DFT results

crystal, symmetry, method, states at Fermi level with spin-orbit coupling [per eV per atom], cohesive energy with spin-orbit coupling [eV/atom]
trigonal ScZrPt2Zn2, "P-3m1, No. 164", r2SCAN, 0.45, 4.67
hexagonal hafnium monosulfide, "P6_3/mmc, No. 194", r2SCAN, 0.30, 6.02